First-principles data

Task: estimate the r2SCAN+rVV10 shifted to the HSE06 gap result for Eu(H2PO4)2 [P1].
Answer: onset of direct absorption at 1 per μm 4.36 eV, theoretical onset above band gap 1.26 eV, onset of direct absorption at 10 per μm 10.23 eV, direct absorption at 589 nm 0.00 per μm and efficiency of an ideal solar cell 0.5 μm thick by direct absorption 0.4 %

Q: What does r2SCAN+rVV10 shifted to the HSE06 gap give for C10H28N32O8 [P-1]?
A: The onset of direct absorption at 1 per μm is 3.49 eV, the theoretical onset above band gap is 0.04 eV, the onset of direct absorption at 10 per μm is 4.28 eV, the direct absorption at 589 nm is 0.00 per μm and the efficiency of an ideal solar cell 0.5 μm thick by direct absorption is 0.8 %.

Q: What does r2SCAN shifted to the HSE06 gap give for rhombohedral BaSc2O(BO3)2 [R32, No. 155]?
A: The onset of direct absorption at 1 per μm is 6.42 eV, the theoretical onset above band gap is 0.71 eV, the onset of direct absorption at 10 per μm is 7.05 eV, the direct absorption at 589 nm is 0.00 per μm and the efficiency of an ideal solar cell 0.5 μm thick by direct absorption is 0.0 %.

Task: estimate the r2SCAN shifted to the HSE06 gap result for CaAl2O4 [P21/c].
Answer: onset of direct absorption at 1 per μm 6.64 eV, theoretical onset above band gap 0.38 eV, onset of direct absorption at 10 per μm 7.35 eV, direct absorption at 589 nm 0.00 per μm and efficiency of an ideal solar cell 0.5 μm thick by direct absorption 0.0 %